Pt2YSrSb2 [#164] was studied in PBEsol, where its net moment equals 0.00 μB/formula unit.
Zr2PbO2 [#139] was studied in r2SCAN, where its net moment equals 0.00 μB/formula unit.
Within r2SCAN, In2CoSc5 [#55] is found to have a net moment of 0.00 μB/formula unit.
Ga4Co [#229] was studied in r2SCAN, where its net moment equals 1.05 μB/formula unit.
Within r2SCAN, V5Sb4 [I4/m] is found to have a net moment of 5.75 μB/formula unit.
Cu3Co3FeO8 [#166] was studied in PBE+U (remark: another spin order may be lower), where its net moment equals 12.0 μB/formula unit.
FeNiAs [P4/nmm] was studied in PBEsol (remark: the magnetic order is undecided), where its net moment equals 0.00 μB/formula unit.
NiPt [R-3m] was studied in PBEsol, where its net moment equals 0.97 μB/formula unit.
Within r²SCAN+rVV10, Zr2NH2 [P-3m1] is found to have a net moment of 0.00 μB/formula unit.
Within r2SCAN, In11Ni9Rb2 [#166] is found to have a net moment of 0.00 μB/formula unit.
Within r²SCAN+rVV10, MnLuRbSe3 [#63] is found to have a net moment of 0.00 μB/formula unit.
Within MS2, MnWB8 [#10] (remark: another spin order may be lower) is found to have a net moment of 0.66 μB/formula unit.
Si15C13O4 [I-4m2] was studied in r²SCAN+rVV10, where its net moment equals 0.00 μB/formula unit.
Mn4F11 [#1] was studied in r²SCAN+U+rVV10, where its net moment equals 17.00 μB/formula unit.
HeAl2F6 [#227] was studied in r2SCAN, where its net moment equals 0.00 μB/formula unit.
Within MS-PBEl, AgRh [#221] (remark: another spin order may be lower) is found to have a net moment of 1.13 μB/formula unit.
Within PBEsol, La5Si3 [#140] is found to have a net moment of 0.00 μB/formula unit.
VCo2Se4 [#8] was studied in r2SCAN, where its net moment equals 3.00 μB/formula unit.
Fe4BaSb12 [#204] was studied in r2SCAN (remark: other calculations of this phase find no net moment), where its net moment equals 1.99 μB/formula unit.
Within PBE, GaZn2Mn3 [#123] (remark: another spin order may be lower) is found to have a net moment of 8.41 μB/formula unit.
Within optB88-vdW, Mn2BaAs2 [#139] (remark: in its own antiferromagnetic order) is found to have a net moment of 0.00 μB/formula unit.
Within OFR2, MnW3 [#225] is found to have a net moment of 1.39 μB/formula unit.
BeZrB [#194] was studied in r2SCAN, where its net moment equals 0.00 μB/formula unit.
Within r²SCAN+rVV10, SbS [#14] is found to have a net moment of 0.00 μB/formula unit.
PaSb [#166] was studied in r2SCAN, where its net moment equals 0.00 μB/formula unit.
Within r²SCAN+rVV10, CrSmO4Cl [#12] (remark: 4f moments left out) is found to have a net moment of 0.00 μB/formula unit.
KScP2O6 [P-31c] was studied in r2SCAN, where its net moment equals 0.00 μB/formula unit.
Within r²SCAN+rVV10, ScLu3Te6 [#12] is found to have a net moment of 0.00 μB/formula unit.
Within PBE, NaHf2VF11 [C2/m] is found to have a net moment of 0.00 μB/formula unit.
VTlS3 [#186] was studied in r²SCAN+rVV10, where its net moment equals 0.00 μB/formula unit.
Na2Ta2O5F2 [P21] was studied in r2SCAN, where its net moment equals 0.00 μB/formula unit.
AlCo2Ti [#123] was studied in LDA, where its net moment equals 0.28 μB/formula unit.